{"compound": "monoclinic ScInS3", "space_group": "P21/m", "method": "r²SCAN+rVV10", "F_vib(50 K) [meV atom⁻¹]": 38, "F_vib(100 K) [meV atom⁻¹]": 34, "F_vib(200 K) [meV atom⁻¹]": 16, "F_vib(298 K) [meV atom⁻¹]": -11, "F_vib(600 K) [meV atom⁻¹]": -136, "F_vib(1000 K) [meV atom⁻¹]": -361}
{"compound": "ZrTiSnS6", "space_group": "P3m1", "method": "rVV10", "remark": "without LO-TO splitting", "ω_max(Γ) [1/cm]": 349}
{"compound": "MgCdTe2", "space_group": "I-42d", "system": "Dy on Cd's site, in the growth that favours it most", "method": "r²SCAN+rVV10 with HSE06 band edges", "formation energy for E_F in the middle of the band gap [eV]": 0.99}
{"compound": "trigonal SrV2PdO8", "space_group": "P-3", "method": "AM05", "average electron effective mass [mₑ]": 2.57}
{"compound": "tetragonal In2Al3P5", "space_group": "I-4m2", "method": "r²SCAN", "remark": "without LO-TO splitting", "ω_max(Γ) [1/cm]": 458}
{"compound": "triclinic Ag2ZrSe3", "space_group": "P1", "method": "r²SCAN", "average Bader volume per Ag atom [Å3]": 19.8, "average Bader volume per Zr atom [Å3]": 13.7, "average Bader volume per Se atom [Å3]": 28.3}
{"compound": "tetragonal La2Ir4As3P", "space_group": "P-4m2", "method": "r²SCAN", "occupation n_4s per As atom": 1.5, "occupied As 4s band center relative to the Fermi level [eV]": -12.33, "occupation n_4p per As atom": 3.4, "occupied As 4p band center relative to the Fermi level [eV]": -4.90, "occupation n_3p per P atom": 3.5, "occupied P 3p band center relative to the Fermi level [eV]": -4.78}
{"compound": "Rb2ZrAs2", "space_group": "P42/mcm", "method": "r²SCAN+rVV10", "volume per atom [Å^3/atom]": 36}